Computed values

With r2SCAN+U, we obtain for LiV(HPO4)(PO4) (Pc) a unit cell volume (Z = 2) of 269.9 Å³.
Calculations on In4PAs2Sb (Amm2) with GFN1-xTB (tight binding) yield a unit cell volume of 460.3 Å³, a number of formula units Z of 2 and a volume per atom of 28.77 Å³.
With DFT-r2SCAN, we obtain for Th4Pa3Tc3 (P63mc) a unit cell volume of 510.2 Å³, a number of formula units Z of 2 and a volume per atom of 25.51 Å³.
With PBE+D3(BJ), we obtain for TaVS5 (Pmm2) a unit cell volume (Z = 1) of 167.0 Å³.
Calculations on Ce2CuO4 (Cmce) with DFT-r2SCAN yield a unit cell volume (28 atoms) of 376.8 Å³.
With DFT-PBEsol, we obtain for Nb2TiC3 (C2/m) a unit cell volume of 255.8 Å³ and a number of formula units Z of 4.
Calculations on brookite titanium dioxide (Pbca) with PET-OMAD-S+D3(BJ) (machine-learned potential) yield a unit cell volume of 251.1 Å³ and a number of formula units Z of 8.
With DFT-r2SCAN, we obtain for InGa2AlO6 (R3) a unit cell volume (hexagonal axes, 30 atoms) of 303.8 Å³.
With DFT-r2SCAN, we obtain for divanadium carbide (Pbcn) a unit cell volume of 129.5 Å³ and a number of atoms in the cell of 12.
Calculations on HfMoN2 (P-3m1) with DFT-PBE yield a unit cell volume (4 atoms) of 44.11 Å³.
With DFT-r2SCAN, we obtain for Ga2HfO5 (P21/c) a unit cell volume (32 atoms) of 331.8 Å³.
Calculations on IrGe3 (Im-3) with DFT-r2SCAN yield a unit cell volume (32 atoms) of 641.3 Å³.
With DFT-HSE06, we obtain for BaAu2PbTe4 (I222) a unit cell volume (16 atoms) of 570.5 Å³.
With DFT-r2SCAN, we obtain for Ba2AgCuO4 (I4/mmm) a unit cell volume of 255.4 Å³, a number of formula units Z of 2 and a volume per atom of 15.96 Å³.
With MS0, we obtain for Rb3K3OTe2 (Fmm2) a unit cell volume of 1320 Å³, a number of formula units Z of 4 and a volume per atom of 36.67 Å³.
With MACE-MPA-0 (machine-learned potential), we obtain for Cu2AgZn (P4/mmm) a unit cell volume (Z = 1) of 56.29 Å³.
Calculations on NASICON-type TlTi2(PO4)3 with DFT-HSE06 yield a unit cell volume (hexagonal axes) of 1421 Å³ and a number of formula units Z of 6.
With LAK, we obtain for TaRu4Al3 (P4/mmm) a unit cell volume of 114.3 Å³ and a number of atoms in the cell of 8.
Calculations on Hf2BeAs2 (P63/mmc) with DFT-r2SCAN yield a unit cell volume (10 atoms) of 166.7 Å³ and a volume per atom of 16.67 Å³.
With WC, we obtain for CaSn (Cmcm) a unit cell volume (8 atoms) of 236.5 Å³.
Calculations on MnB (Cmcm) with PET-OMat-S (machine-learned potential) yield a unit cell volume (8 atoms) of 66.55 Å³.
Calculations on Zr3PdIn4 (P4/mmm) with DFT-r2SCAN yield a unit cell volume (8 atoms) of 166.6 Å³.
Calculations on Ru3Rh (Pm-3m) with PBEsol+D3(BJ)-ATM yield a unit cell volume (Z = 1) of 52.68 Å³.
Calculations on Mg4Zn (I4/m) with DFT-r2SCAN yield a unit cell volume of 205.0 Å³ and a number of formula units Z of 2.